AsSe<sub>2</sub> in P2<sub>1</sub>/c, monoclinic / r2SCAN+rVV10 / magnetic moment: 0.0 μB per atom
Al<sub>3</sub>Ir in P6<sub>3</sub>/mmc, hexagonal, Cd<sub>Ir</sub> defect, 5.56% Cd substitution / r²SCAN / a-axis length: 4.289 Å / c-axis lattice parameter: 7.736 Å / change in average atomic volume: 0.755 %
Ni<sub>2</sub>Ba<sub>3</sub>O<sub>6</sub> in I4/mmm, tetragonal / r2SCAN, with independent particles / Im(ñ) of the film at 365 nm: 0.52 / 365 nm refractive index (RI) of the film: 1.72
Pt<sub>2</sub>Rh<sub>3</sub>Nb<sub>3</sub> in Pmmm, orthorhombic / r²SCAN / per-atom electron population of the occupied Nb(4d) states: 4.1 / centroid of the occupied Nb 4d PDOS (E<sub>F</sub> = 0): -2.87 eV / per-atom electron population of the occupied Rh(4d) states: 8.2 / centroid of the occupied Rh 4d PDOS (E<sub>F</sub> = 0): -3.07 eV / per-atom electron population of the occupied Pt(5d) states: 8.8 / centroid of the occupied Pt 5d PDOS (E<sub>F</sub> = 0): -4.28 eV
MnAl2 in Cmcm / r²SCAN / per-atom electron population of the occupied Mn(3d) states: 5.9 / centroid of the occupied Mn 3d PDOS (E<sub>F</sub> = 0): -2.53 eV / per-atom electron population of the occupied Al(3p) states: 2.3 / centroid of the occupied Al 3p PDOS (E<sub>F</sub> = 0): -4.23 eV
AlAgSiO<sub>4</sub> in I-4, tetragonal / HSE06+BSE / E<sub>B</sub> of the lowest-lying direct exciton: 1.226 eV / photon energy of the first optically allowed exciton resonance: 3.547 eV / RI at 589 nm (incl. excitons): 1.730
YSe<sub>2</sub>F in Imma, orthorhombic / r2SCAN+rVV10 / volume: 23 A^3/atom
AgCuCdGeSe4 in I-4, (110) surface / r2SCAN+rVV10 / γ<sub>surf</sub>: 0.6 J m⁻²
Bi<sub>2</sub>Ca<sub>2</sub>O<sub>2</sub>Se<sub>3</sub> in C2/m, monoclinic / r²SCAN (remark: elastically unstable) / second-order elastic constant C<sub>11</sub>: 50.9 GPa / second-order elastic constant C<sub>12</sub>: 21.7 GPa / second-order elastic constant C<sub>13</sub>: 33.5 GPa / second-order elastic constant C<sub>22</sub>: 98.7 GPa / second-order elastic constant C<sub>23</sub>: 26.8 GPa / second-order elastic constant C<sub>33</sub>: 83.6 GPa
GaLiSi<sub>2</sub>O<sub>6</sub> clinopyroxene in C2/c, monoclinic, N<sub>O</sub> defect, 8f site at (0.11, 0.42, 0.14) / DD-RSH-CAM (remark: The perfect crystal gains by a distortion that a defect or a carrier set off in another calculation, so it is probably unstable at 0 K, and these numbers are for the undistorted form) / (+/0) charge transition level above the VBM: 2.48 eV / (+/0) charge transition level below the CBM: 6.33 eV / (0/-) charge transition level above the VBM: 4.05 eV / (0/-) charge transition level below the CBM: 4.77 eV
MnNaRbBr<sub>4</sub> in P2<sub>1</sub>/m, monoclinic / r2SCAN+U+rVV10 / E above hull: 60 meV atom⁻¹ / ρ: 3.56 g cm⁻³
Na<sub>2</sub>KPO<sub>2</sub>S<sub>2</sub> in C2, monoclinic / r2SCAN + SOC / VB spin splitting: 0.00 meV / conduction-band spin splitting: 0.00 meV
SnSe<sub>2</sub> in R-3m, rhombohedral / r2SCAN+rVV10 / electron eff. mass (ab plane): 0.30 mₑ / electron mass parallel to the c-axis: 0.45 mₑ; vs lab value: SnSe2 (P-3m1): electron mass = 0.4 m_e (single crystal, effective mass, n-type, uncertainty 0.2); SnSe2 (trigonal, P-3m1): electron mass = 2.9 m_e (density-of-states)
ScBiSb2S3Te3 in Pm / HSE06+D3 / ρ: 5.630 g cm⁻³ / average distance from each atom to its closest neighbor: 2.713 Å / a-axis length: 7.058 Å / unit-cell parameter b: 4.011 Å / c-axis lattice parameter: 10.52 Å / β (conventional cell): 104.7 degrees
LiSnPO<sub>5</sub>H in P-1, triclinic / r²SCAN / density of states effective mass for electrons: 1.1 mₑ / electron effective density of states (Nc) at 300 K: 2.8e+19 per cm³ / spacing of the two lowest CBs: 1.69 eV / effective mass of holes: 4.0 mₑ / hole DOS mass m<sub>dh</sub>: 7.3 mₑ / hole effective density of states (Nv) at 300 K: 4.9e+20 per cm³
FeZnP<sub>2</sub>O<sub>7</sub> in P2<sub>1</sub>/c, monoclinic / r2SCAN+U / per-atom electron population of the occupied O(2p) states: 5.0 / centroid of the occupied O 2p PDOS (E<sub>VBM</sub> = 0): -4.75 eV